Simulation summary

NaRb<sub>2</sub>Cs<sub>3</sub>Br<sub>6</sub> (C2/m); HSE06; theoretical band gap: 5.4 eV
AuIrNi<sub>2</sub> (P4/mmm); HSE06; theoretical band gap: 0.0 eV